DFT results

compound & symmetry & system & measured & theory & result \\
\hline
VTeS & P21/m & double counting: fixed, kelvin: 600 & - & PBEsol+DMFT at 600 K with a fixed double counting, paramagnetic & DMFT spectral gap in the paramagnetic state 0.0 eV; ratio of the DMFT effective mass to the band mass 2.0; linear specific-heat coefficient γ (DMFT, per f.u.) 14.1 mJ/(mol K²); largest long-lived local moment along one axis in paramagnetic DMFT 0.9 μ_B; largest DMFT instantaneous local moment m$_{inst}$ along the spin quantisation axis 2.01 μ_B \\
α-CsCl & - & - & bulk modulus 18.27 GPa (CsCl structure, 298 K, from single-crystal elastic constants) & AM05 & bulk modulus B$_0$ 17 GPa \\